First-principles data

## monoclinic Mg2SnZnO4 (P2/m)
TM results
remark: doubtful
directionally averaged hole effective mass (harmonic mean): 1.032 m₀

## KNaHOCl (Pm)
HSE results
remark: doubtful
directionally averaged hole effective mass (harmonic mean): 2.775 m₀

## HfVO4 (C2/m), +2.4% biaxial strain in the (001) plane
r²SCAN results
remark: doubtful
directionally averaged hole effective mass (harmonic mean): 3.479 m₀

## tetragonal Na5CuO2Te (P4/mmm), +3.6% shear deformation between [100] and [001]
GGA-PBEsol results
directionally averaged hole effective mass (harmonic mean): 1.181 m₀
energy difference ΔE with respect to the unstrained lattice: 0.886 meV atom⁻¹
shearing stress (τ): 0.389 GPa

## monoclinic LiTa3O8 (Cm)
r²SCAN+D3(BJ)-ATM results
remark: doubtful
directionally averaged hole effective mass (harmonic mean): 3.937 m₀

## HgAlTlSnBr4 (Cm)
r²SCAN results
directionally averaged hole effective mass (harmonic mean): 0.445 m₀

## tetragonal LiMg2GaS4 (I-42m)
AM05 results
directionally averaged hole effective mass (harmonic mean): 0.721 m₀

## Te2AsPSe (C2/m)
SCAN+rVV10 results
directionally averaged hole effective mass (harmonic mean): 0.256 m₀

## rhombohedral HfTiSnS6 (R-3), ordered, space group R-3, 100% unlike pairs
r²SCAN+D3(BJ) results
directionally averaged hole effective mass (harmonic mean): 0.763 m₀
energy difference ΔE with respect to the R3 ordered configuration: 0.140 meV atom⁻¹

## MgZnC2N4 (R-3m), 1 + 1 superlattice
GGA-PBEsol results
directionally averaged hole effective mass (harmonic mean): 1.278 m₀

## tetragonal Li3BiO4 (I4/mmm)
r²SCAN results
directionally averaged hole effective mass (harmonic mean): 1.385 m₀

## C18H15ClF3NO (P1)
r²SCAN+rVV10 results
remark: doubtful
directionally averaged hole effective mass (harmonic mean): 5.116 m₀

## hexagonal Cs4RbKSb2 (P-62m)
GGA-PBEsol results
remark: doubtful: the gap is so narrow that the bands may be inverted
directionally averaged hole effective mass (harmonic mean): 1.173 m₀

## rock-salt aluminium nitride, under uniaxial strain of +1.5% in the [001] direction, other dimensions fixed
WC results
directionally averaged hole effective mass (harmonic mean): 0.627 m₀

## orthorhombic K2PdF3Br (Amm2)
r²SCAN+D3(BJ) results
remark: doubtful
directionally averaged hole effective mass (harmonic mean): 1.499 m₀

## KPSSe2 (Immm)
r²SCAN results
remark: doubtful
directionally averaged hole effective mass (harmonic mean): 0.781 m₀

## tetragonal Al6P2As3Sb (P-4m2)
HISS results
remark: doubtful
directionally averaged hole effective mass (harmonic mean): 0.404 m₀

## tetragonal CsRb2MnO4 (I-42m)
r²SCAN results
remark: doubtful
directionally averaged hole effective mass (harmonic mean): 5.202 m₀

## rhombohedral LuMgPO (R-3m)
PBEsol+D3(BJ) results
directionally averaged hole effective mass (harmonic mean): 0.590 m₀

## monoclinic beryllium diphosphide (P2_1/c), +1% (010) biaxial strain, out-of-plane dimension fixed
r²SCAN results
directionally averaged hole effective mass (harmonic mean): 0.437 m₀
energy difference ΔE with respect to the unstrained lattice: 2.086 meV atom⁻¹
average in-plane stress (tensile positive): 2.083 GPa

## C3H6CrN2O6 (P21/m), -0.75% biaxial strain in the (001) plane
r²SCAN results
remark: doubtful
directionally averaged hole effective mass (harmonic mean): 5.139 m₀

## hexagonal RbSrCO3F (P-6m2)
MS2 results
remark: doubtful
directionally averaged hole effective mass (harmonic mean): 2.055 m₀

## tetragonal BaMgO2 (P4/nmm)
OFR2 results
remark: doubtful
directionally averaged hole effective mass (harmonic mean): 1.516 m₀

## ferroelectric LiTaO3 (R3c), +1% uniaxial strain along [1-100]
GGA-PBEsol results
remark: doubtful
directionally averaged hole effective mass (harmonic mean): 2.213 m₀

## K2NiF4-type distrontium titanate, under uniaxial strain of +4.5% in the [110] direction, other dimensions fixed
GLLB-SC results
remark: doubtful
directionally averaged hole effective mass (harmonic mean): 2.240 m₀

## LiAl3As2Se2 (P-4m2)
v2-sregTM results
directionally averaged hole effective mass (harmonic mean): 0.477 m₀

## tetragonal Mg4SSe2Te (I-42m)
r²SCAN-L results
directionally averaged hole effective mass (harmonic mean): 0.797 m₀

## rhombohedral ZnHfSe3 (R-3), pressure: 6 GPa
GGA-PBEsol results
directionally averaged hole effective mass (harmonic mean): 0.326 m₀

## tetragonal tin(IV) selenide (I-42d)
PBEsol+D3(BJ) results
directionally averaged hole effective mass (harmonic mean): 0.482 m₀

## rhombohedral HgAlSbSe (R3m)
HLE17 results
directionally averaged hole effective mass (harmonic mean): 0.176 m₀

## monoclinic K2Li2HfS4 (C2/m)
MGGAC results
remark: doubtful
directionally averaged hole effective mass (harmonic mean): 0.847 m₀

## tetragonal Ca4Hf3O10 (I4/mmm)
mBJ results
directionally averaged hole effective mass (harmonic mean): 1.769 m₀